Computed values

monoclinic Ag2 Ge1 Mg1 Te4 in Pc, monoclinic | strained cells' levels (r2SCAN, without spin-orbit coupling) | deformation potential Ξ of the conduction band: 3.6 eV